First-principles data

Q: What does DFT (PBEsol) give for D019 AlMg3?
A: The volume of the unit cell is 164.6 Å³ and the number of formula units Z is 2.

Task: estimate the HSE06 hybrid DFT result for AuLaO (R-3m, #166).
Answer: volume of the unit cell (hexagonal axes, Z = 6) 385.3 Å³

Q: What does MACE-MPA-0 (machine-learned potential) give for Au3NaO2 (P-3m1, #164)?
A: The volume of the unit cell (Z = 1) is 135.1 Å³.

Task: estimate the r2SCAN meta-GGA result for Ga2GeO5 (Cmcm, #63).
Answer: volume of the unit cell (32 atoms) 342.1 Å³

Q: What does r2SCAN meta-GGA give for ZrCuSi (Pnma)?
A: The volume of the unit cell (12 atoms) is 185.0 Å³.

Task: estimate the r2SCAN+rVV10 result for BaSb2N4 (P21).
Answer: volume of the unit cell 514.4 Å³ and number of atoms in the cell 28

Task: estimate the r2SCAN meta-GGA result for Sr3Ba (Pm-3m, #221).
Answer: volume of the unit cell (4 atoms) 241.0 Å³

Task: estimate the r2SCAN meta-GGA result for YCo3B2 (P6/mmm).
Answer: volume of the unit cell (6 atoms) 64.50 Å³ and volume per atom 10.75 Å³

Q: What does r2SCAN+U give for Al2NiO5 (P21/m, #11)?
A: The volume of the unit cell (32 atoms) is 313.6 Å³ and the volume per atom is 9.800 Å³.

Task: estimate the r2SCAN meta-GGA result for Nb2RuSi (Cmmm).
Answer: volume of the unit cell 124.6 Å³, number of formula units Z 2 and volume per atom 15.57 Å³

Q: What does EAM (force field) give for FePtCo4 (Pmm2, #25)?
A: The volume of the unit cell is 70.04 Å³, the number of atoms in the cell is 6 and the volume per atom is 11.67 Å³.

Q: What does r2SCAN meta-GGA give for WYN3 (P21/m, #11)?
A: The volume of the unit cell is 156.5 Å³ and the number of atoms in the cell is 10.

Q: What does r2SCAN meta-GGA give for InCu4Lu (F-43m, #216)?
A: The volume of the unit cell (24 atoms) is 358.7 Å³ and the volume per atom is 14.95 Å³.

Task: estimate the PET-OMAD-S+D3(BJ) (machine-learned potential) result for InSnPSe (P3m1, #156).
Answer: volume of the unit cell (4 atoms) 101.2 Å³ and volume per atom 25.29 Å³

Task: estimate the r2SCAN meta-GGA result for PdNiCo2 (I-4, #82).
Answer: volume of the unit cell (Z = 8) 380.8 Å³

Q: What does r2SCAN+rVV10 give for HgAg2SiTe4 (I-4, #82)?
A: The volume of the unit cell is 496.5 Å³, the number of atoms in the cell is 16 and the volume per atom is 31.03 Å³.

Q: What does r2SCAN+rVV10 give for RbCdScS3 (P21/m)?
A: The volume of the unit cell (12 atoms) is 307.9 Å³.

Q: What does r2SCAN meta-GGA give for Zn8FeGa3O9N3 (P1)?
A: The volume of the unit cell (Z = 1) is 283.4 Å³.

Q: What does r2SCAN+rVV10 give for Na6TaSbS8 (P-4)?
A: The volume of the unit cell (Z = 1) is 360.6 Å³.

Q: What does MACE-MPA-0+D3(BJ) (machine-learned potential) give for AlGaO3 (Cm, #8)?
A: The volume of the unit cell is 201.9 Å³ and the number of atoms in the cell is 20.

Task: estimate the MACE-MPA-0 (machine-learned potential) result for Sn2InCuO6 (R3, #146).
Answer: volume of the unit cell (hexagonal axes) 383.8 Å³, number of formula units Z 3 and volume per atom 12.79 Å³

Task: estimate the HSE06 hybrid DFT result for β-trisilicon tetranitride.
Answer: volume of the unit cell (Z = 2) 145.2 Å³ and volume per atom 10.37 Å³

Task: estimate the r2SCAN meta-GGA result for ScBaGeH (P-6m2, #187).
Answer: volume of the unit cell 92.15 Å³ and number of atoms in the cell 4

Q: What does DFT (PBEsol) give for MoNaO3F (P21/m, #11)?
A: The volume of the unit cell (Z = 2) is 163.1 Å³.